First-principles data

| Crystal | Space group | Theory | F_vib including zero-point energy at 50 K [meV per atom] | F_vib including zero-point energy at 100 K [meV per atom] | F_vib including zero-point energy at 200 K [meV per atom] | F_vib including zero-point energy at 298 K [meV per atom] | F_vib including zero-point energy at 600 K [meV per atom] | F_vib including zero-point energy at 1000 K [meV per atom] |
|---|---|---|---|---|---|---|---|---|
| CuCo2(AsO4)2 | P-1 | r²SCAN+U | 72 | 70 | 61 | 44 | -41 | -208 |
| Hf2MoO6 | P-1, no. 2 | r²SCAN+U | 70 | 68 | 61 | 46 | -35 | -197 |
| Ba3Y2F12 | P4/mbm, no. 127 | r²SCAN | 41 | 37 | 22 | -4 | -123 | -340 |
| La2MgPtO6 | P21/c | r²SCAN | 61 | 59 | 48 | 30 | -62 | -241 |